Calculated properties

We ran r²SCAN on MgPtP [Pmc21] and found that its cell volume (12 atoms) is 204.2 Å³ and its volume per atom is 17.02 Å³.